DFT results

Formula  Symmetry  Theory  Result
B4O8Th  C2/c  r²SCAN  vibrational Helmholtz energy A_vib at 50 K 117 meV per atom; vibrational Helmholtz energy A_vib at 100 K 117 meV per atom; vibrational Helmholtz energy A_vib at 200 K 112 meV per atom; vibrational Helmholtz energy A_vib at 298 K 104 meV per atom; vibrational Helmholtz energy A_vib at 600 K 52 meV per atom; vibrational Helmholtz energy A_vib at 1000 K -65 meV per atom
CaFe3Si2  P6/mmm  r²SCAN  wavelength of the dip in reflectivity 530 nm; reflectivity at the dip wavelength 46 %